Simulation summary

| crystal | symmetry | case | functional | remark | result |
|---|---|---|---|---|---|
| Cr$_3$Al$_2$Ge$_4$ | Fdd2, #43 | double counting: fixed, bands: r2scan, kelvin: 600 | r²SCAN+DMFT at 600 K with a fixed double counting, paramagnetic, with an assumed rate for phonons | - | DMFT resistivity at 600 K 272 μΩ cm |
| MnFe3Si4 | R3 | double counting: fixed, bands: r2scan, kelvin: 600 | r²SCAN+DMFT at 600 K with a fixed double counting, paramagnetic, with an assumed rate for phonons | with mostly assumed scattering | DMFT resistivity at 600 K 332 μΩ cm; S (DMFT, 600 K) 43 μV K⁻¹ |
| Fe3Co4Ga | P-4m2 | double counting: fixed, bands: r2scan, kelvin: 600 | r²SCAN+DMFT at 600 K with a fixed double counting, paramagnetic, with an assumed rate for phonons | - | DMFT resistivity at 600 K 91 μΩ cm; thermopower S (DMFT, PM phase, 600 K) 0.0 μV K⁻¹ |
| Tb$_5$Fe$_{12}$As$_7$ | P4/mmm, #123 | double counting: fixed, bands: r2scan, kelvin: 600 | r²SCAN+DMFT at 600 K with a fixed double counting, paramagnetic, with an assumed rate for phonons | - | DMFT resistivity at 600 K 237 μΩ cm; thermopower S (DMFT, PM phase, 600 K) -6 μV K⁻¹ |
| CrCo$_6$Ga$_5$ | P$\bar{3}$m1, #164 | double counting: fixed, bands: r2scan, kelvin: 600 | r²SCAN+DMFT at 600 K with a fixed double counting, paramagnetic, with an assumed rate for phonons | - | DMFT resistivity at 600 K 175.7 μΩ cm; thermopower S (DMFT, PM phase, 600 K) -31 μV K⁻¹ |